First-principles data

compound, space group, case, theory, remark, result, experiment
P2Se5 (phosphorus pentaselenide), "Fdd2, #43", +1.2% biaxial strain in the (100) plane, optB88-vdW, doubtful: the gap is so narrow that the bands may be inverted, directionally averaged hole effective mass (harmonic mean) 1.054 mₑ, -
HfSnSi2O8, "Pmmm, #47", -, DFT (PBEsol), -, directionally averaged hole effective mass (harmonic mean) 1.499 mₑ, -
zinc-blende ZnS, F-43m, -1.5% biaxial strain in the (001) plane, DFT (PBE), -, directionally averaged hole effective mass (harmonic mean) 0.373 mₑ; strain energy 2.274 meV atom⁻¹; mean biaxial stress (tension positive) -1.375 GPa, "unstrained ZnS (zincblende, F-43m): hole mass 0.59 m_e (300 K)"
BaLiAs, "P-6m2, #187", -, DFT (LDA), -, directionally averaged hole effective mass (harmonic mean) 0.135 mₑ, -
BaSrTi2O6 (BST50), "Fm-3m, #225", +1.5% shear strain between [110] and [001], DFT (PBE), doubtful, directionally averaged hole effective mass (harmonic mean) 1.204 mₑ, -
tetragonal PbTiO3, P4mm, "+2% biaxial strain in the (001) plane, other dimensions held", DFT (PBEsol), -, directionally averaged hole effective mass (harmonic mean) 0.532 mₑ; strain energy 9.983 meV atom⁻¹; mean biaxial stress (tension positive) 6.079 GPa, -
AlB2N3, "Cm, #8", +2.4% biaxial strain in the (001) plane, rev-vdW-DF2, -, directionally averaged hole effective mass (harmonic mean) 1.083 mₑ; strain energy 20.01 meV atom⁻¹; mean biaxial stress (tension positive) 15.24 GPa, -
Mg2PbN2, "P-3m1, #164", on the lattice of CaMg2N2, DFT (r2SCAN), doubtful: the gap is so narrow that the bands may be inverted, directionally averaged hole effective mass (harmonic mean) 0.202 mₑ, -
Cu2AuI3, "P3m1, #156", -2.4% uniaxial strain along [11-20], GLLB-SC, -, directionally averaged hole effective mass (harmonic mean) 0.481 mₑ, -
ZnHgS2, "P6_3mc, #186", -, DFT (PBEsol), -, directionally averaged hole effective mass (harmonic mean) 0.162 mₑ; shear modulus (VRH average) 22.67 GPa; Hill-averaged Young's modulus 61.09 GPa; elastic stiffness constant C11 92.42 GPa; elastic stiffness constant C12 51.19 GPa, -
PbAg2GeTe4, "Ama2, #40", -1.6% biaxial strain in the (001) plane, AM05, -, directionally averaged hole effective mass (harmonic mean) 0.174 mₑ; strain energy 2.032 meV atom⁻¹; mean biaxial stress (tension positive) -0.657 GPa, -
ZrHfN2O, "Cm, #8", -, mBJ, -, directionally averaged hole effective mass (harmonic mean) 1.086 mₑ, -
B2PSb, "P-4m2, #115", at 8 GPa, DFT (PBEsol), -, directionally averaged hole effective mass (harmonic mean) 0.238 mₑ, -
GaAlSc2O6, "R3, #146", -, DFT (PBEsol), doubtful, directionally averaged hole effective mass (harmonic mean) 2.598 mₑ, -
Sn5S8Se2, P-3m1, P-3m1 order with 20% unlike pairs, PBE+D3(BJ), -, directionally averaged hole effective mass (harmonic mean) 0.556 mₑ; relative energy E_rel (reference: P3m1 ordering) 0.126 meV atom⁻¹, -
ZnCdS2, "P-4m2, #115", -, rev-vdW-DF2, -, directionally averaged hole effective mass (harmonic mean) 0.301 mₑ, -